{"compound": "La4Lu", "space_group": "Immm", "method": "DFT-r2SCAN", "formation energy from the elements [eV per atom]": 0.04}
{"compound": "rhombohedral Ca4FeO5", "space_group": "No. 166", "method": "r2SCAN+U+rVV10", "ρ [g cm⁻³]": 3.84}
{"compound": "rhombohedral La(HCO2)3", "space_group": "No. 160", "method": "r2SCAN+rVV10", "highest zone-centre vibrational wavenumber excluding the longitudinal-optical (LO) shift [cm-1]": 3010, "frequency of the most intense Raman mode in the 700–1400 cm⁻¹ range [cm-1]": 1383, "Raman scattering efficiency of the strongest peak in the 700–1400 cm⁻¹ range [10⁻⁹ per cm and steradian]": 41.0, "total Raman scattering efficiency in the 700–1400 cm⁻¹ range (excluding LO modes) [10⁻⁹ per cm and steradian]": 71.5, "fraction of the full spectrum's integrated Raman intensity due to the strongest line from 700 to 1400 cm⁻¹ [%]": 10}
{"compound": "rutile VO2", "space_group": "No. 136", "method": "DFT-PBEsol", "near-Fermi-level density of states (DOS, window half-width ≈ 0.2 eV) [states/eV per atom]": 0.502, "spin polarization near the Fermi level [%]": 82.82, "largest local spin magnetic moment μ_spin [μB]": 1.014}